First-principles data

r2SCAN+rVV10 gives NaGdRe4O16·4H2O (P-4n2) (remark: the magnetic order is undecided) a total spin moment per formula unit of 7.00 μB.

HSE predicts that K2Cu2ThS4 (C2/m) has a total spin moment of 0.00 μB per formula unit.